Calculated properties

Crystal & Symmetry & Case & Theory & Remark & Result \\
\hline
Y2Ti3Ge4 & #14 & - & r²SCAN & - & volume per atom 18.8 Å3/atom \\
Y2MoO6 & #136 & - & r2SCAN with spin–orbit coupling & - & r2SCAN+SOC band gap 2.30 eV \\
CsAuNpTe3 & #63 & - & r2SCAN+rVV10 & - & main component Vzz of the EFG tensor at Cs 3.89 ×10²¹ V/m²; η of the EFG at Cs 0.36; modulus of the cesium nuclear quadrupole coupling e²Qq/h 0.323 MHz; highest Cs NQR frequency 0.068 MHz \\
CrPtB & #63 & - & r²SCAN & - & absolute value of the spin moment μS at the Cr site (SOC included) 2.29 μ_B \\
AlB2-type ThAl2 & - & - & r²SCAN & - & R(450 nm) 61 %; R(550 nm) 57 %; R(633 nm) 60 %; R(650 nm) 60 % \\
CuGa2AsTe2 & #119 & - & r2SCAN+rVV10 & - & density 5.81 g cm⁻³; formation energy ΔEcp relative to the most competing phases 17 meV/atom; cohesion energy 3.37 eV per atom \\
AgW6Te6 & C2/m & - & r2SCAN+rVV10 & - & ρ × λ (worst axis) 222 ×10⁻¹⁶ Ω m² \\
Cu2BeSiS4 & #82 & - & HSE06 & - & theoretical minimum vertical gap between the valence and conduction bands 2.99 eV \\
Ca2Si(100) [Pnma]/MgO(100) [Fm-3m] junction & - & - & r2SCAN+rVV10 with HSE06 band edges & - & valence band offset of Ca2Si with respect to MgO 4.31 eV; conduction band offset of Ca2Si with respect to MgO -1.71 eV \\
CuZrVS4 & #74 & - & HSE06 & - & theoretical electronic band gap 0.31 eV \\
In2H2SeS & #1 & superlattice with a 1 + 1 repeat & r2SCAN+D3(BJ) & - & directional harmonic mean hole mass ⟨1/mh*⟩⁻¹ 2.194 mₑ \\
YSc2Al3N6 & P-3m1 & - & PET-OMat-S (machine-learned potential) & without LO-TO splitting & highest Γ-point phonon frequency 694 cm-1 \\